Computed values

With DFT-r2SCAN, we obtain for Mg2Ir3Sb (P-3m1) an E_above_hull of 50 meV/atom, a cohesive energy E_c of 4.91 eV atom⁻¹, a density of states at the Fermi level of 0.31 per eV per atom, a band-structure Sommerfeld coefficient γ_band of 4.38 mJ/(mol K²), a density ρ of 13.45 g/cm³ and a formation energy per atom including spin-orbit coupling of -0.323 eV atom⁻¹.

Calculations on Ru₂FeV₃ (P4/mmm, no. 123) with DFT-r2SCAN yield an E_above_hull of 76 meV/atom, a cohesive energy E_c of 5.44 eV atom⁻¹, a density of states at the Fermi level of 1.03 per eV per atom, a band-structure Sommerfeld coefficient γ_band of 14.52 mJ/(mol K²) and a density ρ of 8.74 g/cm³.

Calculations on YSn5 (Cmmm) with DFT-r2SCAN yield an E_above_hull of 159 meV/atom, a cohesive energy E_c of 3.56 eV atom⁻¹, a density of states at the Fermi level of 0.54 per eV per atom, a band-structure Sommerfeld coefficient γ_band of 7.62 mJ/(mol K²), a density ρ of 7.08 g/cm³ and a formation energy per atom including spin-orbit coupling of -0.158 eV atom⁻¹.

Calculations on Mo₂O₃ (R3̄c, no. 167) with PBEsol+DMFT yield a Sommerfeld coefficient of 1.235 mJ/(mol K²).